MnZnSi (I4/mmm) by DFT (PBEsol) => ΔHf -0.1 eV/atom
Hf4SbN4Te (10-1) surface (P2/m, No. 10) by DFT (r2SCAN) => work function φ 4.8 eV
LaYNiPd (Amm2) by DFT (r2SCAN) => C_abs/V of a small sphere in water (400–700 nm) 18 μm²/μm³, C_abs/V of a small sphere in water (700–1350 nm) 6.6 μm²/μm³
PdSnSb (P21/c, No. 14) by DFT (r2SCAN) => mean ε2 over 800–2500 nm (interband only, no Drude term) 39
cubic BAs (110) surface, top layer BAs, then BAs, from the bulk band edges by DFT (r2SCAN) => surface electron affinity 3.8 eV
Ca2Rh4InSb3 (P-4m2, No. 115) by DFT (r2SCAN) => bare plasma frequency ωpl 3.54 eV, vF,rms 4.36 ×10⁵ m/s, ρλ 18.1 ×10⁻¹⁶ Ω m², minimum plasma energy ħω_p 2.98 eV, plasma frequency along the direction where it is highest 3.78 eV, figure of merit ρλ along the optimal transport axis 15.6 ×10⁻¹⁶ Ω m²
WMo2O6 (P42/mnm, No. 136) by r²SCAN+U => elastic shear modulus 78.5 GPa, elastic modulus (E) 210 GPa, transverse contraction ratio 0.34, mass density 7.33 g/cm³, bulk modulus (K) 218 GPa, universal anisotropy index A^U 2.7
Sr2LaWO6 (P-1, No. 2) by r²SCAN+U => effective mass of electrons (17° from the normal to the a–c plane) 0.68 mₑ, effective electron mass at 17° to the a direction 0.98 mₑ
Li3PaI2Cl6 (C2/m, No. 12) by r²SCAN+rVV10 => volume 27 Å^3/atom
MgRu2Si (Fm-3m, No. 225) by DFT (r2SCAN) => real part of the dielectric constant at a wavelength of 633 nm -2.4, imaginary part of the relative permittivity at 633 nm 3.5
Ni2Al5, (001) film, about 10 Å thick, with Ga for the outermost Al by BEEF-vdW => work function φ 4.7 eV
NdAuSb (P63/mmc, No. 194) by DFT (r2SCAN) (remark: 4f levels left out) => computed energy gap 0.0 eV
MnP2O7 (P21/c, No. 14) by r²SCAN+U shifted to the HSE06 gap => static refractive index n(0) 1.93, electronic dielectric constant 3.74, index of refraction n for 589 nm light 2.03, long-wavelength birefringence 0.116, birefringence (λ = 589 nm) 0.161, Abbe no. 12
Ba3MnSn2O9 (P-3m1), (0001) surface, ending in BaO3 over Mn and, on the other side, ending in Sn over BaO3 by r²SCAN+U => average surface formation energy 1.65 J/m2, energy of occupied surface states above the valence band maximum 0.19 eV, offset of the empty surface band minimum below the bulk CBM 0.27 eV, mean tensile surface stress τ (in-plane average) -0.4 N/m
K3La3CeSe8 (R-3m, No. 166) by r²SCAN+rVV10 => energy above hull (E_hull) 47 meV per atom, crystal binding energy relative to isolated atoms 4.78 eV/atom, mass density 4.32 g/cm³
ZrCoGe2 (P4/nmm) by DFT (r2SCAN) => B0 118 GPa
Ba8Bi5As (I-4, No. 82) by r²SCAN+rVV10 => minimum Ba–As interatomic distance 3.38 angstrom, minimum Ba–Bi interatomic distance 3.51 angstrom
Li3PS4 (Pmn21), N substituting for S (site 2 of 3), 1 in 16 by DFT (PBEsol) => total spin magnetic moment of the cell 1 μB, maximum spin magnetic moment on a single atom 0.228 μB
Y (0001)/BaF2 (110) stack by r²SCAN+rVV10 (remark: this method failed a lab check: a work of adhesion's change between two substrates) => W_sep 0.78 J/m2, Wad (capped at 2γ_metal) 0.78 J/m2, contact angle θ 111 °
ZnO, nearest-neighbor Cl_O–Al_Zn pair by hybrid DFT (HSE06) => total magnetic moment in charge state +2 0 μB
Pd4Ag (Immm, No. 71) by DFT (r2SCAN) => unscreened Drude plasma energy 5.23 eV, lowest principal unscreened plasma frequency 4.60 eV, lowest plasmon energy 7.34 eV, negative of the ratio of the real to the imaginary part of the permittivity at 633 nm 0.70, solar absorptivity of the opaque material 29 %, fraction of daylight transmitted by a 10-nm-thick film 25 %
LaP7 (P21/c), holes by HSE06 + spin-orbit coupling => peak thermoelectric power factor per relaxation time at 300 K 14 ×10¹⁰ W/(m K² s), peak thermoelectric power factor per relaxation time at 600 K 22 ×10¹⁰ W/(m K² s), peak thermoelectric power factor per relaxation time at 900 K 25 ×10¹⁰ W/(m K² s)
RePdP2 (Pnma, No. 62) by r²SCAN+rVV10 => ΔHf -0.4 eV/atom
InAlS3 (Cmc21, No. 36), at 600 K by r²SCAN+rVV10 => κL ∥ a (within one 100 nm grain) 2.8 W/m·K, grain-interior phonon thermal conductivity parallel to b at 100 nm grain size 0.43 W/m·K, lattice thermal conductivity κL of an individual 100 nm crystallite along the c axis 2.1 W/m·K
Ca2Pt4Ga3Al (P-4m2) by DFT (r2SCAN) => absorptive part of the interband relative permittivity at 3 eV 6.4, absorptive part of the interband relative permittivity at 5 eV 5.9
LaYO3 (110)/AlP (110) heterojunction by r²SCAN+rVV10 with HSE06 band edges => valence band offset (film relative to the substrate) -1.16 eV, conduction band offset (film relative to the substrate) 2.93 eV
La5Ge3 (0001) surface (P63/mcm, No. 193), top layer La3Ge3, then 2 La by DFT (r2SCAN) => work function φ 3.0 eV
Sr2LaAg6 (10-10) surface (P6/mmm, No. 191), 7.1 Å film by DFT (r2SCAN) => surface energy σ 0.8 J/m2
BaMgAuSn2 (I-4m2) by DFT (r2SCAN) => color coordinate L* 75, colour parameter a* -3, b* (CIELAB color) -1, metric chroma C*ab 3
BaAgAs (P63/mmc, No. 194), neutral V_Ba defect by DFT (r2SCAN) => net magnetic moment of the vacancy supercell relative to the pristine supercell 0.00 μB
La2CuAg (P4/mmm, No. 123) by DFT (r2SCAN) => B0 53 GPa
AgAuIn4 (P-3m1, No. 164), 2 + 2 superlattice by HSE12s => volume 23 Å^3/atom